Simulation summary

* AlNiP [No. 194]: PBEsol+DMFT long-time d-shell moment in the paramagnet (maximum over sites) 0.030 μ_B, instantaneous d-shell moment (maximum over sites) 0.963 μ_B, m*/m_band 1.102
* Ti3Hf [No. 194]: PBEsol+DMFT long-time d-shell moment in the paramagnet (maximum over sites) 0.157 μ_B, instantaneous d-shell moment (maximum over sites) 1.661 μ_B, m*/m_band 1.184
* BaSrFe2O6 [No. 225]: PBEsol+DMFT long-time d-shell moment in the paramagnet (maximum over sites) 3.709 μ_B, instantaneous d-shell moment (maximum over sites) 3.877 μ_B
* Ca2CuZnO4 [P4/mmm]: PBEsol+DMFT (remark: doubtful: the run may have ended in a false, metastable or unconverged electronic or spin state) long-time d-shell moment in the paramagnet (maximum over sites) 0.385 μ_B, instantaneous d-shell moment (maximum over sites) 0.847 μ_B, m*/m_band 3.417
* CdNiC2O6 [No. 148], neutral Vac_{C}, supercell of 40 atoms: PBEsol+DMFT long-time d-shell moment in the paramagnet (maximum over sites) 1.854 μ_B, instantaneous d-shell moment (maximum over sites) 1.891 μ_B
* PdTe2 (palladium ditelluride) [No. 205]: PBEsol+DMFT long-time d-shell moment in the paramagnet (maximum over sites) 0.037 μ_B, instantaneous d-shell moment (maximum over sites) 0.789 μ_B, m*/m_band 1.028
* AlB2-type vanadium diboride [No. 191], Na_{V}, 1 in every 8 substituted: PBEsol+DMFT long-time d-shell moment in the paramagnet (maximum over sites) 0.144 μ_B, instantaneous d-shell moment (maximum over sites) 1.772 μ_B
* FePd8 [No. 139]: PBEsol+DMFT long-time d-shell moment in the paramagnet (maximum over sites) 3.087 μ_B, instantaneous d-shell moment (maximum over sites) 3.185 μ_B
* Cs2V5O13 [No. 107], neutral Ne_{i}, supercell of 40 atoms: PBEsol+DMFT long-time d-shell moment in the paramagnet (maximum over sites) 0.843 μ_B, instantaneous d-shell moment (maximum over sites) 1.615 μ_B
* FePt3Ni2 [P-1], P-1 order: PBEsol+DMFT long-time d-shell moment in the paramagnet (maximum over sites) 2.837 μ_B, instantaneous d-shell moment (maximum over sites) 2.991 μ_B
* Ta3Cr2 [No. 139]: PBEsol+DMFT long-time d-shell moment in the paramagnet (maximum over sites) 0.337 μ_B, instantaneous d-shell moment (maximum over sites) 1.892 μ_B, m*/m_band 1.217
* Ru3Ni5 [No. 65]: PBEsol+DMFT long-time d-shell moment in the paramagnet (maximum over sites) 0.284 μ_B, instantaneous d-shell moment (maximum over sites) 1.578 μ_B, m*/m_band 1.556